cubic TiGe (space group F-43m, #216) by r2SCAN+rVV10 -> unit-cell volume 196.2 Å³, number of atoms in the cell 8